Calculated properties

FeCo₂Pt₅ [Pbam] by r²SCAN → electric field gradient (EFG) V_zz at iron nuclei -1.64 ×10²¹ V/m², electric field gradient (EFG) V_zz at cobalt nuclei -3.65 ×10²¹ V/m², electric field gradient asymmetry η at the cobalt nucleus 0.01, absolute value of eQV_zz/h at the cobalt nucleus 37.1 MHz, highest Co NQR frequency 7.94 MHz
Sc2S3 [Fddd], electrons by r2SCAN with spin–orbit coupling → S at carrier concentration 1e+18 cm⁻³ and T = 900 K -667 μV/K, S at carrier concentration 1e+19 cm⁻³ and T = 900 K -471 μV/K, S at carrier concentration 1e+20 cm⁻³ and T = 900 K -275 μV/K, S at carrier concentration 1e+21 cm⁻³ and T = 900 K -102 μV/K